| Compound | Symmetry | Theory | Result |
|---|---|---|---|
| Zn<sub>3</sub>CdTe<sub>4</sub> | P6<sub>3</sub>mc | Stillinger-Weber (force field) | unit cell volume 475.1 Å³; number of formula units Z 2 |
| Pt<sub>6</sub>Al<sub>8</sub>Si | R-3 | r²SCAN | unit cell volume (hexagonal axes) 711.7 Å³; number of atoms in the cell 45 |
| InYCu<sub>4</sub> | F-43m | MACE-MPA-0 (machine-learned potential) | unit cell volume 382.0 Å³; number of atoms in the cell 24; volume per atom 15.92 Å³ |
| Fe<sub>2</sub>RuTe<sub>3</sub>Se<sub>3</sub> | Pmn2<sub>1</sub> | r2SCAN+rVV10 | unit cell volume 346.7 Å³; number of formula units Z 2 |